Computed values

* Ni3S2 (P-421m): r2SCAN meta-GGA average Ni Bader charge 0.44 e, average S Bader charge -0.66 e
* CdGaF5·7H2O (P-1): r2SCAN+rVV10 average Cd Bader charge 1.45 e, average Ga Bader charge 2.19 e, average O Bader charge -1.26 e, average H Bader charge 0.65 e, average F Bader charge -0.79 e
* TlPu2Br6 (P-31m): r2SCAN+U average Tl Bader charge 0.75 e, average Pu Bader charge 1.75 e, average Br Bader charge -0.71 e
* NaBi2RhO6 (R3): r2SCAN meta-GGA average Na Bader charge 0.87 e, average Bi Bader charge 2.14 e, average Rh Bader charge 1.51 e, average O Bader charge -1.11 e
* ZrNi9In2 (R-3m): r2SCAN meta-GGA average Zr Bader charge 1.76 e, average Ni Bader charge -0.32 e, average In Bader charge 0.54 e
* Ru4O3F9 (P1): r2SCAN meta-GGA average Ru Bader charge 1.98 e, average O Bader charge -0.75 e, average F Bader charge -0.63 e
* MgPd2Ga5 (Immm): r2SCAN meta-GGA average Mg Bader charge 1.57 e, average Pd Bader charge -1.19 e, average Ga Bader charge 0.16 e
* MnAl2WO8 (Cmmm): r2SCAN+U average Mn Bader charge 2.05 e, average Al Bader charge 2.60 e, average W Bader charge 3.27 e, average O Bader charge -1.32 e
* CaPdO3 (P21/m): r2SCAN meta-GGA average Ca Bader charge 1.59 e, average Pd Bader charge 1.45 e, average O Bader charge -1.01 e
* BaCaGa2Al2 (P-3m1): r2SCAN meta-GGA average Ba Bader charge 1.18 e, average Ca Bader charge 1.40 e, average Ga Bader charge -1.96 e, average Al Bader charge 0.67 e
* Fe5RhIr2 (I4/mmm): r2SCAN meta-GGA average Fe Bader charge 0.55 e, average Rh Bader charge -0.62 e, average Ir Bader charge -1.06 e
* Nb4Sn2CN (P-3m1): r2SCAN meta-GGA average Nb Bader charge 1.25 e, average Sn Bader charge -0.67 e, average C Bader charge -1.89 e, average N Bader charge -1.76 e
* Ba3LaTe4 (Cmmm): r2SCAN+rVV10 average Ba Bader charge 1.34 e, average La Bader charge 1.67 e, average Te Bader charge -1.42 e
* SrEu2UO6 (P21/c): r2SCAN meta-GGA average Sr Bader charge 1.60 e, average Eu Bader charge 1.83 e, average U Bader charge 2.75 e, average O Bader charge -1.34 e
* Sc12Cu5In (Immm): r2SCAN meta-GGA average Sc Bader charge 1.12 e, average Cu Bader charge -2.14 e, average In Bader charge -2.70 e
* Sc4Ru2PdZn (R-3m): r2SCAN meta-GGA average Sc Bader charge 1.51 e, average Ru Bader charge -1.85 e, average Pd Bader charge -1.50 e, average Zn Bader charge -0.82 e
* Y2Co2Sn (Cmmm): r2SCAN meta-GGA average Y Bader charge 1.60 e, average Co Bader charge -0.98 e, average Sn Bader charge -1.24 e
* RbTl3F6 (P21/c): r2SCAN meta-GGA average Rb Bader charge 0.91 e, average Tl Bader charge 1.22 e, average F Bader charge -0.76 e
* CdCrF6 (R-3): r2SCAN+U average Cd Bader charge 1.58 e, average Cr Bader charge 2.35 e, average F Bader charge -0.66 e
* SrCaZnAsP (Cmc21): r2SCAN meta-GGA average Sr Bader charge 1.44 e, average Ca Bader charge 1.40 e, average Zn Bader charge 0.40 e, average As Bader charge -1.56 e, average P Bader charge -1.68 e
* Co3(BO3)2 (P21212): r2SCAN+U average Co Bader charge 1.43 e, average B Bader charge 2.41 e, average O Bader charge -1.52 e
* Rh4PtZn5 (P4/mmm): r2SCAN meta-GGA average Rh Bader charge -0.47 e, average Pt Bader charge -0.67 e, average Zn Bader charge 0.51 e
* LaGe2 (Cmmm): r2SCAN meta-GGA average La Bader charge 1.47 e, average Ge Bader charge -0.73 e
* Mg6PtAu2 (P-62m): r2SCAN meta-GGA average Mg Bader charge 1.53 e, average Pt Bader charge -3.73 e, average Au Bader charge -2.73 e
* C12H6N4 (P-1): r2SCAN+rVV10 average C Bader charge 0.37 e, average H Bader charge 0.12 e, average N Bader charge -1.28 e
* Hf4AuGaC2 (P-6m2): r2SCAN meta-GGA average Hf Bader charge 1.74 e, average Au Bader charge -1.37 e, average Ga Bader charge -1.10 e, average C Bader charge -2.24 e
* Zn4Ga5Al2 (C2/m): r2SCAN meta-GGA average Zn Bader charge -0.26 e, average Ga Bader charge -0.11 e, average Al Bader charge 0.80 e
* Y6CuZn5 (Immm): r2SCAN meta-GGA average Y Bader charge 1.50 e, average Cu Bader charge -1.60 e, average Zn Bader charge -1.47 e
* Ti3Ni2Ir (Cmmm): r2SCAN meta-GGA average Ti Bader charge 1.40 e, average Ni Bader charge -1.20 e, average Ir Bader charge -1.80 e
* TiNb3Mn4 (P4/mmm): r2SCAN meta-GGA average Ti Bader charge 1.22 e, average Nb Bader charge 0.69 e, average Mn Bader charge -0.83 e
* La4BiSbTe2 (P2/m): r2SCAN+rVV10 average La Bader charge 1.54 e, average Bi Bader charge -1.62 e, average Sb Bader charge -1.72 e, average Te Bader charge -1.42 e
* Sr5Cu2O8 (I4/mmm): r2SCAN meta-GGA average Sr Bader charge 1.58 e, average Cu Bader charge 1.14 e, average O Bader charge -1.27 e